Simulation summary

Crystal	Symmetry	Functional	Result
Sm5YN4	P2/c	r²SCAN	cell volume (20 atoms) 399.2 Å³
monoclinic Co₃Fe₂Ni₃	Pm	MEAM (force field)	unit cell volume (8 atoms) 90.64 Å³